Simulation summary

Crystal & Symmetry & Method & Result \\
\hline
intermetallic ZrIrCu & Cmcm, No. 63 & DFT (r2SCAN) & cell volume (12 atoms) 196.2 Å³ \\
intermetallic Sr$_{3}$Co$_{4}$Ga$_{4}$ & I$\bar{4}$3m, No. 217 & DFT (PBE) & unit cell volume 433.2 Å³; number of formula units Z 2 \\
YGa$_{4}$BN$_{6}$ & P3m1, No. 156 & DFT (PBEsol) & unit cell volume 137.1 Å³; number of atoms in the cell 12 \\
sodium cadmium thorium telluride Na$_{2}$CdThTe$_{4}$ & P2/m, No. 10 & DFT (PBEsol) & cell volume (Z = 1) 249.9 Å³; volume per atom 31.23 Å³ \\
intermetallic K$_{3}$Ag & Fm$\bar{3}$m, No. 225 & DFT (r2SCAN) & volume of the conventional unit cell (Z = 4) 710.6 Å³ \\
GeSi$_{2}$N$_{4}$ & I$\bar{4}$2d, No. 122 & DFT (r2SCAN) & unit cell volume 283.1 Å³; number of formula units Z 4 \\
TaNbS4 & P-3m1 & PBE+D3(BJ) & unit cell volume 226.1 Å³; number of atoms in the cell 12 \\
lutetium nickel telluride Lu$_{7}$Ni$_{2}$Te$_{2}$ & Imm2, No. 44 & r2SCAN+rVV10 & conventional cell volume 527.3 Å³; number of atoms in the cell 22; volume per atom 23.97 Å³ \\
barium aluminum tin oxide BaAl$_{2}$SnO$_{6}$ & R32, No. 155 & DFT (r2SCAN) & volume of the unit cell (hexagonal axes, Z = 3) 331.4 Å³; volume per atom 11.05 Å³ \\
MgPb2SnTe3S & Pm & hybrid DFT (HSE06) & volume of the unit cell 249.1 Å³; number of atoms in the cell 8 \\
intermetallic Nb$_{6}$CoCu & Pm$\bar{3}$, No. 200 & DFT (LDA) & conventional cell volume (Z = 1) 124.8 Å³ \\
copper rhodium oxide CuRhO$_{2}$ & C2/m, No. 12 & DFT (LDA) & cell volume V 89.74 Å³; number of formula units Z 2 \\
Na2ZnTe2 & C2/m & r2SCAN+rVV10 & cell volume 709.2 Å³; number of atoms in the cell 20 \\
hafnium vanadium oxide HfVO$_{4}$ & Pmn2$_{1}$, No. 31 & CHGNet 0.3.0 (machine-learned potential) & conventional cell volume (12 atoms) 156.2 Å³; volume per atom 13.02 Å³ \\
intermetallic TiNb$_{4}$Mo & F$\bar{4}$3m, No. 216 & DFT (r2SCAN) & volume of the conventional unit cell (24 atoms) 435.6 Å³; volume per atom 18.15 Å³ \\
Y2CO & R-3m & SevenNet-0 (machine-learned potential) & cell volume (hexagonal axes, Z = 3) 186.9 Å³ \\
C6H14N2O10 & P-1 & rVV10 & conventional cell volume 266.7 Å³; number of formula units Z 1 \\
lithium magnesium zinc arsenide Li$_{2}$MgZnAs$_{2}$ & P$\bar{4}$m2, No. 115 & DFT (r2SCAN) & unit cell volume 110.1 Å³; number of formula units Z 1; volume per atom 18.35 Å³ \\
La$_{3}$Te$_{2}$S & P$\bar{3}$m1, No. 164 & DFT (LDA) & cell volume 174.3 Å³; number of atoms in the cell 6 \\
Ge$_{2}$SbInS$_{5}$ & P3m1, No. 156 & rVV10 & cell volume V 204.2 Å³; number of atoms in the cell 9 \\
Ge$_{3}$SeS$_{5}$ & R3, No. 146 & r2SCAN+D3(BJ) & volume of the unit cell (hexagonal axes) 547.2 Å³; number of formula units Z 3 \\
beryllium magnesium oxide BeMg$_{2}$O$_{3}$ & Imm2, No. 44 & MACE-MPA-0 (machine-learned potential) & volume of the conventional unit cell (Z = 2) 124.5 Å³; volume per atom 10.37 Å³ \\
vanadium tungsten silicide VW$_{3}$Si$_{4}$ & Pmm2, No. 25 & DFT (PBEsol) & conventional cell volume (Z = 1) 114.3 Å³; volume per atom 14.29 Å³ \\
molybdenum rhenium telluride MoReTe$_{4}$ & P$\bar{6}$m2, No. 187 & DFT (LDA) & volume of the unit cell 146.2 Å³; number of formula units Z 1 \\
intermetallic Nb$_{3}$W & Fm$\bar{3}$m, No. 225 & DFT (r2SCAN) & conventional cell volume (16 atoms) 277.6 Å³ \\
Rb2PbCl4 & C2/m & BEEF-vdW & unit cell volume 489.3 Å³; number of atoms in the cell 14; volume per atom 34.95 Å³ \\
intermetallic InAg$_{6}$Al & P4/mmm, No. 123 & DFT (r2SCAN) & unit cell volume 140.2 Å³; number of formula units Z 1; volume per atom 17.52 Å³ \\
cesium dysprosium cadmium selenide CsDyCdSe$_{3}$ & Cmcm, No. 63 & DFT (r2SCAN) & volume of the unit cell 767.3 Å³; number of atoms in the cell 24 \\
W26S53 & P1 & r2SCAN+D4 & cell volume V 1511 Å³; number of atoms in the cell 79; volume per atom 19.13 Å³ \\
Rb2V2O5F2 & C2/c & PBE+U & cell volume 884.8 Å³; number of atoms in the cell 44 \\
Ca$_{2}$GeAl & Cmcm, No. 63 & hybrid DFT (HSE06) & cell volume (Z = 4) 385.1 Å³ \\
intermetallic TaW$_{2}$Mo & Pmmm, No. 47 & DFT (PBE) & unit-cell volume (Z = 1) 65.83 Å³; volume per atom 16.46 Å³ \\